Computed values

- Hf6HgBiPb (P-6): PBEsol unit-cell volume 198.1 Å³, number of formula units Z 1
- hexagonal CaRh<sub>3</sub>Si<sub>2</sub> (P6/mmm): LDA conventional cell volume 92.87 Å³, number of formula units Z 1